First-principles data

1. SnGeSi6O16 (C2): GGA-PBEsol cell volume 735.9 Å³, number of formula units Z 2, volume per atom 15.33 Å³
2. ReWCr10 (C2/m): r²SCAN (remark: doubtful) cell volume (24 atoms) 313.0 Å³
3. Zr2Hf3Ir (R-3m): mBEEF cell volume (hexagonal axes) 369.9 Å³, number of atoms in the cell 18
4. K3W4O12 (Im-3m): MACE-MPA-0 (machine-learned potential) cell volume 506.6 Å³, number of atoms in the cell 38
5. Yb2FeAl3 (R-3m): r²SCAN cell volume (hexagonal axes, 18 atoms) 342.7 Å³, volume per atom 19.04 Å³
6. Bi2WO7 (Cm): r2SCAN+rVV10 cell volume 1926 Å³, number of atoms in the cell 140
7. RbBe2F5 (P321): r2SCAN0 cell volume 113.9 Å³, number of formula units Z 1
8. MnTiF8 (C2/m): r2SCAN+U cell volume 248.4 Å³, number of atoms in the cell 20, volume per atom 12.42 Å³
9. CdZnTe2 (R3m): MACE-MPA-0 (machine-learned potential) cell volume (hexagonal axes) 398.8 Å³, number of formula units Z 3
10. Y2Ir5B2 (R-3m): GGA-PBE cell volume (hexagonal axes) 819.7 Å³, number of formula units Z 6, volume per atom 15.18 Å³
11. CoPt2Cu (I4/mmm): PET-OMat-S (machine-learned potential) cell volume (8 atoms) 109.3 Å³
12. MgGeP2 (I-42d): PBEsol+D3 cell volume 350.5 Å³, number of formula units Z 4, volume per atom 21.91 Å³
13. K2NiIrO6 (C2/m): r2SCAN+U cell volume (Z = 4) 585.6 Å³
14. NbTa2 (Fd-3m): r²SCAN cell volume 451.4 Å³, number of formula units Z 8, volume per atom 18.81 Å³
15. ScCo2NiC (P4/mmm): r²SCAN cell volume (5 atoms) 57.10 Å³
16. SrMg6In2 (P4/mmm): r²SCAN cell volume (9 atoms) 231.2 Å³, volume per atom 25.69 Å³
17. TaNiB (Pnma): revTPSS cell volume 128.5 Å³, number of formula units Z 4
18. FeCrO4 (iron(II) chromate) (I4_1md): r2SCAN+U cell volume 232.1 Å³, number of formula units Z 4
19. Heusler LuCu2In (Fm-3m): GGA-PBEsol cell volume (Z = 4) 267.8 Å³
20. beta-silver metavanadate (C2/m): r²SCAN cell volume (40 atoms) 520.0 Å³, volume per atom 13.00 Å³
21. Nb6AlIn2C3 (Cm): PET-MAD-S 1.6 (machine-learned potential) cell volume (Z = 2) 368.1 Å³
22. MgGaAlS3Se (P1): SOGGA cell volume (7 atoms) 155.3 Å³
23. Y2IrNi (P2_1/m): GGA-PBEsol cell volume (8 atoms) 161.5 Å³
24. Cd3HgS2Te2 (Pmm2): GGA-PBEsol cell volume 234.7 Å³, number of formula units Z 1